ZrPdCu₂ in Pmmn, No. 59 by DFT-r2SCAN (remark: metallic, and in good metals electrons carry most of the heat) -> bulk modulus divided by modulus of rigidity 3.61, v_l 4.80 km s⁻¹, shear wave velocity 2.16 km s⁻¹, average elastic wave velocity v_m 2.44 km s⁻¹, Debye temperature θ_D 295 K, κ_min 0.84 W/(m·K)